DFT results

formula; symmetry; theory; result
HfZr2Se4S2; P3m1; r2SCAN+rVV10; "cell volume 220.8 Å³; number of formula units Z 1; volume per atom 24.53 Å³"
Sr2BN2Cl; R-3m; PET-OMat-S (machine-learned potential); "cell volume (hexagonal axes) 381.3 Å³; number of formula units Z 3"
CrFeNi2; Pmmm; PBE; "cell volume (Z = 1) 45.39 Å³; volume per atom 11.35 Å³"
VNbN2; P-6m2; MACE-MPA-0 (machine-learned potential); "cell volume (4 atoms) 39.46 Å³; volume per atom 9.865 Å³"